Computed values

monoclinic BeGeAsP (Cc, #9) was studied in G0W0@r2SCAN (with r2SCAN's spin-orbit coupling added), where its computed smallest direct gap from G0W0 with spin-orbit coupling equals 1.88 eV and its lowest direct bandgap relative to the fundamental bandgap (one-shot GW with spin-orbit interaction) equals 0.34 eV. Within G0W0@r2SCAN (with r2SCAN's spin-orbit coupling added), hexagonal Be₃WN₄ (P6₃mc, #186) is found to have a computed smallest direct gap from G0W0 with spin-orbit coupling of 4.75 eV and a lowest direct bandgap relative to the fundamental bandgap (one-shot GW with spin-orbit interaction) of 0.17 eV. monoclinic SbI₃F₆ (C2, #5) was studied in G0W0@r2SCAN (with r2SCAN's spin-orbit coupling added), where its computed smallest direct gap from G0W0 with spin-orbit coupling equals 3.66 eV and its lowest direct bandgap relative to the fundamental bandgap (one-shot GW with spin-orbit interaction) equals 0.20 eV. Within G0W0@r2SCAN (with r2SCAN's spin-orbit coupling added), tetragonal Zn₃BeTe₄ (I4̄2m, #121) is found to have a computed smallest direct gap from G0W0 with spin-orbit coupling of 2.82 eV and a lowest direct bandgap relative to the fundamental bandgap (one-shot GW with spin-orbit interaction) of 0.00 eV. Within G0W0@r2SCAN, rhombohedral MgTiN₂ (R3̄m, #166) is found to have a computed smallest direct gap from G0W0 with spin-orbit coupling of 2.52 eV and a lowest direct bandgap relative to the fundamental bandgap (one-shot GW with spin-orbit interaction) of 1.20 eV. monoclinic LiInAs₂O₇ (C2, #5) was studied in G0W0@r2SCAN (with r2SCAN's spin-orbit coupling added), where its computed smallest direct gap from G0W0 with spin-orbit coupling equals 5.93 eV and its lowest direct bandgap relative to the fundamental bandgap (one-shot GW with spin-orbit interaction) equals 0.09 eV.